Formula	Space group	Method	Formation energy [eV per atom]
orthorhombic NbCu6Al5	Cmmm, #65	SG4	-0.1